Calculated properties

formula  space group  case  method  calculated band gap [eV]
La3AuGa2  P4/mmm  -2.25% biaxial strain in the (001) plane  HSE06  0.0
Na4US5  I4/m  -  HSE06  2.1
SrPdBi  #62  -  r²SCAN+rVV10  0.0
KVSbI6  #149  -  HSE06  2.7